r²SCAN+rVV10 gives ordered CaSn0.5Si0.5O2Br in P-1, no. 2 an orientation-averaged dn/dp of 21.60 10⁻³ per GPa, a maximum stress-optic coefficient of 30.8 per TPa, a highest AO figure of merit for longitudinal acoustic waves of 23.22 10⁻¹⁵ s³/kg and a highest value of the Brillouin figure n⁷p²/(ρv) of 412 10⁻⁹ m² s/kg.